Task: estimate the DFT-r2SCAN result for AlAsS3Se [P1].
Answer: cell volume V 151.5 Å³ and number of atoms in the cell 6

Task: estimate the optB88-vdW result for orthorhombic lithium metagermanate [Cmc21].
Answer: cell volume V 258.2 Å³ and number of formula units Z 4

Q: What does DFT-PBEsol give for monoclinic ZnCuAgBr4 [Pc]?
A: The cell volume V is 373.7 Å³, the number of atoms in the cell is 14 and the volume per atom is 26.69 Å³.

Q: What does DFT-r2SCAN give for rhombohedral Nb2PbS4 [R-3m]?
A: The cell volume V (hexagonal axes, Z = 3) is 446.0 Å³.

Q: What does MACE-MPA-0 (machine-learned potential) give for rhombohedral Pb2TiLiO6 [R3]?
A: The cell volume V (hexagonal axes) is 414.0 Å³ and the number of atoms in the cell is 30.

Task: estimate the DFT-r2SCAN result for hexagonal Rh12Na2Sb7 [P-6].
Answer: cell volume V 376.1 Å³ and number of formula units Z 1

Q: What does AM05 give for tetragonal gallium mononitride [P42/mnm]?
A: The cell volume V (Z = 4) is 95.04 Å³.

Task: estimate the r2SCAN+SOC result for monoclinic TiGeSi [C2/c].
Answer: cell volume V (Z = 4) 178.8 Å³ and volume per atom 14.90 Å³

Task: estimate the DFT-PBEsol result for trigonal Sr3Se2Te [P-3m1].
Answer: cell volume V 190.4 Å³ and number of atoms in the cell 6

Task: estimate the DFT-PBEsol result for tetragonal sodium yttrium oxide [I41/amd].
Answer: cell volume V 213.9 Å³ and number of formula units Z 4

Task: estimate the DFT-PBE result for LaMgPt2Si [P4/nmm].
Answer: cell volume V (10 atoms) 201.4 Å³

Task: estimate the DFT-r2SCAN result for Li3CuHgZnSnSiS8 [P2].
Answer: cell volume V (16 atoms) 331.4 Å³ and volume per atom 20.71 Å³